Calculations on the AlGa₃N₄(010) (Cm) [wurtzite (11-20)]/InGa₃N₄(010) (Cm) [wurtzite (11-20)] interface with r2SCAN+rVV10 with HSE06 band edges yield a VBO (AlGa₃N₄ relative to InGa₃N₄) of -0.487 eV and a CBO (AlGa₃N₄ relative to InGa₃N₄) of 1.06 eV. Calculations on the Na₄OI₂(001) (I4/mmm)/Ag₂O(100) (Pn-3m) interface with r2SCAN+rVV10 with HSE06 band edges yield a VBO (Na₄OI₂ relative to Ag₂O) of -0.683 eV and a CBO (Na₄OI₂ relative to Ag₂O) of 2.01 eV. With r2SCAN+rVV10 with HSE06 band edges, we obtain for the SrBi₂O₄(100) (C2/m)/SiO₂(100) (P4₁2₁2) interface a VBO (SrBi₂O₄ relative to SiO₂) of 2.84 eV and a CBO (SrBi₂O₄ relative to SiO₂) of -1.18 eV. Calculations on the InGaP₂(112) (P-4m2) [zincblende (110)]/AlInAs₂(100) (P-4m2) [zincblende (110)] interface, fit 4 with hybrid DFT (HSE06) (remark: not checked against measurements) yield a VBO (InGaP₂ relative to AlInAs₂) of -0.30 eV and a CBO (InGaP₂ relative to AlInAs₂) of 0.08 eV. Calculations on the CeO₂(110) (Fm-3m)/ZnSiAs₂(110) (I-42d) interface with r2SCAN+rVV10 with HSE06 band edges yield a VBO (CeO₂ relative to ZnSiAs₂) of -2.70 eV and a CBO (CeO₂ relative to ZnSiAs₂) of -0.91 eV. Calculations on the RbH(100) (Fm-3m)/ZrSe₃(001) (P2₁/m) interface with r2SCAN+rVV10 with HSE06 band edges yield a VBO (RbH relative to ZrSe₃) of 0.128 eV and a CBO (RbH relative to ZrSe₃) of 3.08 eV. Calculations on the ThSiO₄(100) (I4₁/amd)/GeTe(111) (Fm-3m) interface with r2SCAN+rVV10 with HSE06 band edges yield a VBO (ThSiO₄ relative to GeTe) of -4.56 eV and a CBO (ThSiO₄ relative to GeTe) of 1.97 eV. With r2SCAN+rVV10 with HSE06 band edges, we obtain for P42/nmc HfO2(001) on Pca21 ZrO2(100) a VBO (HfO₂ relative to ZrO₂) of -0.10 eV and a CBO (HfO₂ relative to ZrO₂) of 0.71 eV. Calculations on Fm-3m Li2O(111) on 4H SiC(0001)B, fit 3 with r2SCAN+rVV10 with HSE06 band edges yield a VBO (Li₂O relative to SiC) of -1.64 eV and a CBO (Li₂O relative to SiC) of 1.88 eV. Calculations on the AlInP₂(100) (P-4m2) [zincblende (110)]/InGaP₂(100) (P-4m2) [zincblende (110)] interface with r2SCAN+rVV10 (remark: not checked against measurements) yield a VBO (AlInP₂ relative to InGaP₂) of -0.26 eV and a CBO (AlInP₂ relative to InGaP₂) of 0.16 eV. Calculations on the La₂O₃(01-11) (P-3m1)/GeSb₂Te₄(0001) (R-3m) interface with r2SCAN+rVV10 with HSE06 band edges yield a VBO (La₂O₃ relative to GeSb₂Te₄) of -1.61 eV and a CBO (La₂O₃ relative to GeSb₂Te₄) of 3.43 eV. With r2SCAN+rVV10 with HSE06 band edges, we obtain for P31c Si3N4(10-10) on P-4m2 AlGaAs2(112) [zincblende (110)], fit 3 a VBO (Si₃N₄ relative to AlGaAs₂) of -2.09 eV and a CBO (Si₃N₄ relative to AlGaAs₂) of 2.31 eV. With r2SCAN+rVV10 with HSE06 band edges, we obtain for the KF(100) (Fm-3m)/Rb₂HgO₂(001) (I4/mmm) interface a VBO (KF relative to Rb₂HgO₂) of -3.36 eV and a CBO (KF relative to Rb₂HgO₂) of 1.65 eV. With r2SCAN+rVV10 with HSE06 band edges, we obtain for the PrBr₃(10-10) (P6₃/m)/InGaAs₂(100) (P-4m2) [zincblende (110)] interface (remark: 4f levels left out) a VBO (PrBr₃ relative to InGaAs₂) of -2.75 eV and a CBO (PrBr₃ relative to InGaAs₂) of 1.00 eV. Calculations on the ZrO₂(11-1) (P2₁/c)/Ag₂GeS₃(100) (Cmc2₁) interface with r2SCAN+rVV10 with HSE06 band edges yield a VBO (ZrO₂ relative to Ag₂GeS₃) of -1.95 eV and a CBO (ZrO₂ relative to Ag₂GeS₃) of 1.63 eV. With r2SCAN+rVV10 with HSE06 band edges, we obtain for the HfSe₂(0001) (P-3m1)/ZrO₂(111) (Fm-3m) interface a VBO (HfSe₂ relative to ZrO₂) of 1.64 eV and a CBO (HfSe₂ relative to ZrO₂) of -2.36 eV. Calculations on the PbTe(100) (Fm-3m)/CdTe(100) (F-43m) interface with r2SCAN+rVV10 with HSE06 band edges yield a VBO (PbTe relative to CdTe) of 0.0806 eV and a CBO (PbTe relative to CdTe) of -0.825 eV. Experimentally, the interface of PbTe with CdTe has a valence band offset of 0.135 eV (in size, (111) face, PbTe on CdTe(111)B, photoemission) and a conduction band offset of 1.145 eV (in size, (111) face, PbTe on CdTe(111)B, photoemission). Calculations on P-6c2 BaTiSi3O9(0001) on F-43m GaAs(111)A, fit 2 with r2SCAN+rVV10 with HSE06 band edges yield a VBO (BaTiSi₃O₉ relative to GaAs) of -2.88 eV and a CBO (BaTiSi₃O₉ relative to GaAs) of 0.884 eV. Calculations on the AlSb(110) (F-43m)/CdSnAs₂(110) (I-42d) interface, fit 4 with r2SCAN+rVV10 (remark: this method missed its lab check) yield a VBO (AlSb relative to CdSnAs₂) of 0.25 eV and a CBO (AlSb relative to CdSnAs₂) of 1.51 eV. With r2SCAN+rVV10 with HSE06 band edges, we obtain for I4/mmm XeF2(101) on F-43m TiPtGe(110) a VBO (XeF₂ relative to TiPtGe) of -0.538 eV and a CBO (XeF₂ relative to TiPtGe) of 1.84 eV. Calculations on the Ba₃In₂O₆(001) (I4/mmm)/CaSe(100) (Fm-3m) interface with r2SCAN+rVV10 with HSE06 band edges yield a VBO (Ba₃In₂O₆ relative to CaSe) of -1.98 eV and a CBO (Ba₃In₂O₆ relative to CaSe) of -2.71 eV. Calculations on P63/mmc GaS(0001) on Fd-3m Si(110), fit 2 with r2SCAN+rVV10 with HSE06 band edges yield a VBO (GaS relative to Si) of -0.750 eV and a CBO (GaS relative to Si) of 0.412 eV. Calculations on the Ba₄Sb₂O(001) (I4/mmm)/NaN₃(01-12) (R-3m) interface with r2SCAN+rVV10 with HSE06 band edges yield a VBO (Ba₄Sb₂O relative to NaN₃) of 2.30 eV and a CBO (Ba₄Sb₂O relative to NaN₃) of -1.98 eV. Calculations on the PrBr₃(10-10) (P6₃/m)/MoSe₂(0001) (P6₃/mmc) interface with r2SCAN+rVV10 with HSE06 band edges (remark: 4f levels left out) yield a VBO (PrBr₃ relative to MoSe₂) of -2.33 eV and a CBO (PrBr₃ relative to MoSe₂) of 0.575 eV.